DFT results

compound	symmetry	theory	mean imaginary dielectric constant ε₂ due to interband transitions at wavelengths of 800 to 2500 nm
Ag5Au2Sn	Pbam	r2SCAN	46
Al<sub>3</sub>Ca<sub>3</sub>IrSi<sub>2</sub>	P-62m, No. 189	r2SCAN	15
AgGe<sub>2</sub>Zr<sub>2</sub>	P4/mbm, No. 127	r2SCAN	26
Hf6RhIr5	C2/m	r2SCAN	30